Au4GaSn [C2/m, No. 12] by r²SCAN => imaginary part of the interband dielectric function at 3 eV 7.6, imaginary part of the interband dielectric function at 5 eV 4.8
BaLaSmCuO5 [Cmmm, No. 65] by r2SCAN+U => r2SCAN+U BTE phonon MFP at 50% thermal conductivity accumulation at room temperature 13.9 nm, four-phonon scattering fraction for heat-carrying modes at room temperature from the Boltzmann transport equation with r2SCAN+U 9.5 %
InAtBr [Cm, No. 8] by r2SCAN shifted to the HSE06 gap + spin-orbit coupling => calculated absorption onset energy minus bandgap 0.32 eV, direct absorption edge (α = 10 μm⁻¹) 2.73 eV, direct absorption coefficient at 589 nm 0.00 per μm, theoretical maximum power conversion efficiency of a 0.5 μm thick solar cell from direct absorption 7.9 %
BaLaCuSi3 [Fmmm, No. 69] by r²SCAN => imaginary part of the interband dielectric function at 3 eV 16, imaginary part of the interband dielectric function at 5 eV 8.7
InAlS2 [I212121] by GGA-PBEsol => volume per atom 25.3 Å^3/atom
NiAs-type TiSe [P6_3/mmc, No. 194], +2% biaxial strain in the (11-20) plane by HISS (remark: without LO-TO splitting) => highest phonon wavenumber at q = 0 (without LO–TO splitting) 281 1/cm
Sc4Mo2Ga3C3 [C2/c] by r²SCAN => bulk modulus K 135 GPa
AuSnPSe3 [P-1, No. 2] by r2SCAN+rVV10 => formation energy relative to the convex hull 133 meV/atom, atomization energy per atom 3.30 eV per atom, density 6.04 g/cc, ΔE_f with SOC -0.140 eV per atom
MgGa2HfO6 [R3, No. 146] by r²SCAN => m_n* parallel to the (001) plane 0.40 m_0, electron effective mass along c 0.39 m_0
PtSe4 [P21/c] by r2SCAN+rVV10 => formation enthalpy -0.20 eV per atom
Ca3CdO4 [Pmmm] by vdW-DF2 => lowest Γ-point phonon frequency excluding acoustic modes (imaginary reported as negative) 100.3 1/cm
Sr2PtO4 [Cmce, No. 64] by r2SCAN + spin-orbit coupling => r2SCAN band gap with spin-orbit coupling 0.48 eV
Ba4Zn3Si5 [P-6m2, No. 187] by r²SCAN => shortest Si–Si distance 2.48 Å, minimum Zn–Si interatomic distance 2.48 Å, minimum Ba–Si interatomic distance 3.50 Å, minimum Ba–Zn interatomic distance 3.50 Å
Pr2WN4 [Fddd, No. 70] by r²SCAN => m_h* along b 1.4 m_0, hole effective mass along c 1.4 m_0, hole effective mass along the a axis 1.5 m_0
BaMn(PO4)2 [P-3, No. 147], at 600 K by r2SCAN+U => cubic-to-harmonic force ratio in percent at classical thermal displacements 19, four-phonon percentage of the total scattering rate of heat-carrying phonons 17, Wigner coherence term as a percentage of total κ_L 20
NbW2Mo, (010) thin film, about 9 Å thick (on the ordered crystal's own axes), with V for the outermost Mo by rev-vdW-DF2 => calculated energy band gap 0.00 eV
Na2LaCeSn2 [P-6m2] by r²SCAN => mean Bader effective charge Q_B of Na 0.75 e, mean Bader effective charge Q_B of La 1.30 e, mean Bader effective charge Q_B of Ce 1.27 e, mean Bader effective charge Q_B of Sn -2.04 e
V6CoGa [Pm-3, No. 200] by PBEsol with the coupling to phonons => Sommerfeld constant γ 50.96 mJ/(mol K²)
TaC(100) (Fm-3m) on a RuO2(110) (P4_2/mnm) substrate by r2SCAN+rVV10 => work of separation W_sep 2.36 J/m^2, d_min (film–substrate) 1.91 Å, ΔΦ (TaC relative to RuO2) -1.82 eV
PdTeS [C2/m, No. 12] by r²SCAN (remark: metallic, and in good metals electrons carry most of the heat) => K/G 2.03, v_l 3.51 km/s, v_t 1.91 km/s, average acoustic velocity 2.13 km/s, Θ_D 225 K, κ_min 0.51 W/(m K)
Ca3In3Ga [C2/m, No. 12] by r²SCAN => indium 5s occupation number per atom 1.3, In 5s-band center vs. E_F (occupied states) -5.37 eV, indium 5p occupation number per atom 2.7, In 5p-band center vs. E_F (occupied states) -1.85 eV, gallium 4s occupation number per atom 1.2, Ga 4s-band center vs. E_F (occupied states) -6.42 eV
BaSn3O4 [P-62c], (11-20) surface, ending in half a plane of Sn over half a plane of O, half a plane of Sn and BaO, from the bulk band edges by r²SCAN => surface electron affinity χ 2.06 eV
Cu2ZnGeSTe3 [Cm], +2.4% biaxial strain in the (001) plane by HSE (remark: doubtful) => calculated minimum direct energy gap 0.595 eV
TaI3Br [C2/m] by SevenNet-0+D3(BJ) (machine-learned potential) => shear modulus (VRH average) 9.26 GPa, Hill-averaged Young's modulus 23.93 GPa, VRH Poisson's ratio 0.292